With r2SCAN meta-GGA, we obtain for intermetallic Y₃Co₄Ga₄ (I4̄3m) a V_zz(Y) of -13.5 ×10²¹ V/m², an electric field gradient asymmetry η at the yttrium nucleus of 0.03, a V_zz(Co) of -2.46 ×10²¹ V/m², an electric field gradient asymmetry η at the cobalt nucleus of 0.18, a modulus of the cobalt nuclear quadrupole coupling e²Qq/h of 24.9 MHz and a highest NQR transition frequency for Co of 5.33 MHz.

With DFT (PBEsol), we obtain for Gd₄Zr₃O₁₂ (gadolinium zirconium oxide) (P1̄) (remark: without LO-TO splitting) a highest phonon wavenumber at q = 0 (without LO–TO splitting) of 699 cm⁻¹.

Calculations on PdAuF₆ (palladium gold fluoride) (P1̄) with r2SCAN meta-GGA yield an average spin moment per Au atom including induced moments of 1 Bohr magnetons.

With r2SCAN meta-GGA, we obtain for Mg4P6N12Te (I-43m) (remark: without LO-TO splitting) a highest phonon wavenumber at q = 0 (without LO–TO splitting) of 1178 cm⁻¹.

With HSE06 hybrid DFT, we obtain for the (112̄0) surface plane of ScInS₂ (scandium indium sulfide) (R3̄m) (5.5 Å slab) a calculated bandgap of 1.29 eV.

Calculations on Sc₂ZrAs₂ (scandium zirconium arsenide) (P4/mbm) with r2SCAN meta-GGA yield an As 4p orbital occupancy per atom of 3.9 and an arsenic 4p band centre (filled states only, Fermi level at zero) of -3.65 eV.

Calculations on a dilute Mn solute in D03 Fe3Co (Fm-3m) with r2SCAN meta-GGA (remark: it replaces Co; with a chemical potential of -0.46 eV for the replaced atom) yield a solution enthalpy referenced to the pure solute element of 0.44 eV.

With r2SCAN meta-GGA, we obtain for BaZnSnF₆ (barium zinc tin fluoride) (P3) (remark: without LO-TO splitting) a highest phonon wavenumber at q = 0 (without LO–TO splitting) of 454 cm⁻¹.